## Li3LaSb2 (P-3m1), on the lattice of Li3LaBi2
LDA (VWN) results
calculated electronic band gap: 0.28 eV

## Ag$_2$CdGeS$_4$ (I$\bar{4}$2m), (1 0 0) surface plane, 5.6 Å slab
HSE12 results
calculated electronic band gap: 2.54 eV
experiment: bulk Ag2CdGeS4 (orthorhombic): band gap = 2.32 eV

## BaRhSb (P2$_1$/c)
hybrid DFT (HSE06) results
calculated electronic band gap: 0.00 eV

## Ba$_6$Mn$_2$Na$_2$O$_{17}$Ta$_2$ (P$\bar{3}$m1)
hybrid DFT (HSE06) results
calculated electronic band gap: 3.38 eV